DFT results

Calculations on Zr₂Ti₄VN₇ [Imm2] with DFT (LDA) yield an electronic density of states near the Fermi level (within about 0.4 eV) of 0.484 states/eV per atom.
Calculations on a vanadium dopant on a titanium site (13-fold site) in Ti₄Rh₃Co [P4/mmm] (1 in 16) with r²SCAN+rVV10 yield an electronic density of states near the Fermi level (within about 0.4 eV) of 0.852 states/eV per atom, an electron spin polarization in an energy window around EF of 11.08 % and a largest atomic spin magnetic moment of 1.623 μ_B.